TaVW$_2$ (P2/m) | PBEsol | conventional cell volume (4 atoms) 61.80 Å³
NaMnInS$_3$ (P2$_1$) | r2SCAN | conventional cell volume (12 atoms) 300.8 Å³
Zr3Ge3N8 (R3) | PET-OMAD-S (machine-learned potential) (remark: doubtful: it relaxed to a cell whose proportions differ from the given one's by over 8%) | conventional cell volume (hexagonal axes) 526.8 Å³ | number of atoms in the cell 42
Ca$_2$CuRh$_3$ (R$\bar{3}$m) | PET-OMat-S (machine-learned potential) | conventional cell volume (hexagonal axes, Z = 3) 318.1 Å³ | volume per atom 17.67 Å³